Simulation summary

InSbO4 (P21/c), interstitial O | r2SCAN with HSE06 band edges (remark: further charges may be stable) | (+/0) charge transition level above the VBM 0.96 eV | (+/0) charge transition level below the CBM 1.78 eV
monoclinic BiYO₄ (P2/c, #13), Mg incorporated on the Y sublattice | r2SCAN with HSE06 band edges (remark: further charges may be stable) | (3+/2+) charge transition level above the VBM 1.05 eV | (3+/2+) charge transition level below the CBM 1.11 eV | (2+/-) charge transition level above the VBM 1.11 eV | (2+/-) charge transition level below the CBM 1.05 eV
rhombohedral ZnMgTeSe (R3m, #160), Te vacancy | hybrid DFT (HSE06) (remark: further charges may be stable) | (2+/0) charge transition level above the VBM 1.20 eV | (2+/0) charge transition level below the CBM 1.34 eV | (0/2-) charge transition level above the VBM 2.05 eV | (0/2-) charge transition level below the CBM 0.48 eV
K2TiO3 (Cmcm), F on O's site, site 8e at 0.37 0 0 | hybrid DFT (HSE06) | (+/0) charge transition level above the VBM 4.50 eV | (+/0) charge transition level below the CBM 0.70 eV
monoclinic ZrCu₂Te₃ (C2/m, #12), Mg incorporated on the Cu sublattice, on the 4i (0.05, 0, 0.15) site | r2SCAN+rVV10 with HSE06 band edges | (+/0) charge transition level above the VBM 0.24 eV | (+/0) charge transition level below the CBM 0.06 eV
zinc-blende InP (F-43m), S on P's site next to a vacancy of P | DFT (r2SCAN) (remark: the host may rearrange around S_P–v_P(0)) | (2+/0) charge transition level above the VBM 0.54 eV
cubic HfOS (P2₁3, #198), Cl incorporated on the O sublattice | r2SCAN with HSE06 band edges | (+/0) charge transition level above the VBM 3.73 eV | (+/0) charge transition level below the CBM 0.28 eV
Sc₂ZnS₄ thiospinel, H interstitial | DD-RSH-CAM (remark: further charges may be stable) | (+/-) charge transition level above the VBM 2.00 eV | (+/-) charge transition level below the CBM 0.03 eV
smithsonite (ZnCO₃), interstitial O | DD-RSH-CAM | (2+/+) charge transition level above the VBM 1.26 eV | (2+/+) charge transition level below the CBM 6.94 eV | (+/0) charge transition level above the VBM 1.61 eV | (+/0) charge transition level below the CBM 6.59 eV | (0/-) charge transition level above the VBM 4.38 eV | (0/-) charge transition level below the CBM 3.82 eV
orthorhombic InAsSe₃ (Cmc2₁, #36), interstitial As | hybrid DFT (HSE06) (remark: further charges may be stable) | (3+/+) charge transition level above the VBM 0.62 eV | (3+/+) charge transition level below the CBM 0.60 eV | (+/-) charge transition level above the VBM 0.95 eV | (+/-) charge transition level below the CBM 0.27 eV
pyrochlore Zr₂La₂O₇, interstitial O | hybrid DFT (HSE06) | (0/2-) charge transition level above the VBM 1.38 eV | (0/2-) charge transition level below the CBM 4.22 eV
orthorhombic SnAu₂BaS₄ (C222₁, #20), Au antisite on the Ba site | hybrid DFT (HSE06) | (0/-) charge transition level above the VBM 0.20 eV | (0/-) charge transition level below the CBM 1.27 eV
monoclinic BiLaBa₂O₆ (C2/m, #12), Mn incorporated on the Bi sublattice | hybrid DFT (HSE06) | (-/4-) charge transition level above the VBM 3.06 eV | (-/4-) charge transition level below the CBM 0.43 eV
monoclinic ThK₂SeS₂ (C2/m, #12), Th vacancy | r2SCAN+rVV10 with HSE06 band edges (remark: further charges may be stable) | (4+/2+) charge transition level above the VBM 0.19 eV | (4+/2+) charge transition level below the CBM 3.48 eV | (2+/0) charge transition level above the VBM 1.21 eV | (2+/0) charge transition level below the CBM 2.46 eV | (0/3-) charge transition level above the VBM 1.81 eV | (0/3-) charge transition level below the CBM 1.85 eV
orthorhombic BeZn₂O₃ (Imm2, #44), interstitial Be | hybrid DFT (HSE06) (remark: further charges may be stable) | (2+/+) charge transition level above the VBM 3.35 eV | (2+/+) charge transition level below the CBM 0.22 eV | (+/0) charge transition level above the VBM 3.52 eV | (+/0) charge transition level below the CBM 0.06 eV
h-BN, Mg-B pair (Mg_B–B_N) | hybrid DFT (HSE06) (remark: B_N–Mg_B(+3) may not be converged) | (3+/2+) charge transition level above the VBM 1.37 eV | (3+/2+) charge transition level below the CBM 4.18 eV
bixbyite In2O3 (Ia-3), Mg on In's site next to interstitial F | hybrid DFT (HSE06) (remark: Mg_In–F_i can rearrange into a lower defect) | (-/2-) charge transition level above the VBM 1.69 eV | (-/2-) charge transition level below the CBM 0.91 eV
orthorhombic GaBi₃S₆ (Cmc2₁, #36), F incorporated on the S sublattice, Wyck. 8b, frac. coords. 0.16 0.03 0.29 | r2SCAN+rVV10 with HSE06 band edges | (+/-) charge transition level above the VBM 1.67 eV | (+/-) charge transition level below the CBM 0.47 eV
tetragonal BeMgSi₂P₄ (I4̄, #82), Mg vacancy | hybrid DFT (HSE06) (remark: further charges may be stable) | (0/-) charge transition level above the VBM 0.77 eV | (0/-) charge transition level below the CBM 1.21 eV | (-/2-) charge transition level above the VBM 1.21 eV | (-/2-) charge transition level below the CBM 0.77 eV
cubic AlLi₃N₂ (Ia3̄, #206), interstitial Al | hybrid DFT (HSE06) (remark: further charges may be stable) | (+/0) charge transition level above the VBM 4.08 eV | (+/0) charge transition level below the CBM 0.07 eV
low quartz (SiO₂), Na-C pair (Naᵢ–C_Si) | hybrid DFT (HSE06) (remark: the host may rearrange around C_Si–Na_i(-1); C_Si–Na_i can rearrange into a lower defect) | (0/-) charge transition level above the VBM 6.10 eV | (0/-) charge transition level below the CBM 1.68 eV
rhombohedral LuNaS₂ (R3̄m, #166), N incorporated on the S sublattice | r2SCAN with HSE06 band edges | (0/-) charge transition level above the VBM 0.77 eV | (0/-) charge transition level below the CBM 2.51 eV
rhombohedral MgCaSe₂ (R3̄m, #166), interstitial Se | hybrid DFT (HSE06) (remark: further charges may be stable) | (2+/+) charge transition level above the VBM 0.36 eV | (2+/+) charge transition level below the CBM 3.01 eV | (+/0) charge transition level above the VBM 0.43 eV | (+/0) charge transition level below the CBM 2.94 eV | (0/2-) charge transition level above the VBM 2.98 eV | (0/2-) charge transition level below the CBM 0.38 eV
rhombohedral BiI₃, Ni incorporated on the Bi sublattice | r2SCAN+rVV10 with HSE06 band edges | (+/0) charge transition level above the VBM 0.38 eV | (+/0) charge transition level below the CBM 2.70 eV | (0/-) charge transition level above the VBM 0.65 eV | (0/-) charge transition level below the CBM 2.43 eV | (-/2-) charge transition level above the VBM 2.60 eV | (-/2-) charge transition level below the CBM 0.48 eV